Simulation summary

Ti2PBr [P-6m2] by revTPSS => volume of the unit cell (4 atoms) 65.89 Å³